Simulation summary

compound  symmetry  case  functional  result
orthorhombic V<sub>2</sub>CSn  Ama2  -  PBEsol+DMFT  maximum PM-phase persistent d-shell moment 0.394 μ_B; largest instantaneous d-electron local moment 1.876 μ_B; quasiparticle mass enhancement factor m*/m<sub>b</sub> 1.375
rhombohedral NaLi<sub>2</sub>P  R3m  -  PBEsol  stiffness matrix element C33 39.88 GPa; stiffness matrix element C44 8.47 GPa; polycrystalline Poisson's ratio ν (Hill average) 0.205; polycrystalline longitudinal elastic wave velocity v<sub>l</sub> 5.909 km s⁻¹; aggregate shear-wave velocity V<sub>S</sub> 3.598 km s⁻¹; θ<sub>D</sub> from elastic constants 442.3 K
monoclinic PdSeO<sub>3</sub>  C2/m  fluorine at the oxygen position (F<sub>O</sub>), Wyckoff 8j, x = 0.22, y = 0.31, z = 0.71, at equilibrium with the decomposition phases  r²SCAN+rVV10 with HSE06 band edges  formation energy in the +1 charge state with the Fermi level at the valence band maximum 0.17 eV; formation energy in the 0 charge state with the Fermi level at the valence band maximum 1.39 eV; formation energy in the -1 charge state with the Fermi level at the valence band maximum 3.20 eV
rhombohedral Na<sub>2</sub>TeCl<sub>6</sub>  R-3  -  r²SCAN shifted to the HSE06 gap + SOC  photon energy hν at the 1 per micron onset of direct absorption 3.63 eV; calculated E<sub>onset</sub> − E<sub>g</sub> 0.11 eV; photon energy hν at the 10 per micron onset of direct absorption 3.63 eV; α<sub>dir</sub>(589 nm) 0.00 per μm; ideal solar cell efficiency η (thickness L = 0.5 μm, direct absorption) 0.7 %